Formula & Symmetry & Functional & Result \\
\hline
Rb2TlNpF8 & I-4m2 & r2SCAN+U & avg. Bader vol. (Rb) 25.3 Å^3; avg. Bader vol. (Tl) 29.2 Å^3; avg. Bader vol. (Np) 14.3 Å^3; avg. Bader vol. (F) 15.4 Å^3 \\
AgMg3Cl8 & C2/m & r2SCAN+rVV10 & avg. Bader vol. (Ag) 16.2 Å^3; avg. Bader vol. (Mg) 5.5 Å^3; avg. Bader vol. (Cl) 29.6 Å^3 \\
AuRh5Se8 & F-43m & r2SCAN & avg. Bader vol. (Au) 25.4 Å^3; avg. Bader vol. (Rh) 16.7 Å^3; avg. Bader vol. (Se) 21.8 Å^3 \\
C13H16O3Si & Cc & r2SCAN+rVV10 & avg. Bader vol. (H) 6.7 Å^3; avg. Bader vol. (Si) 4.6 Å^3; avg. Bader vol. (C) 10.5 Å^3; avg. Bader vol. (O) 16.5 Å^3 \\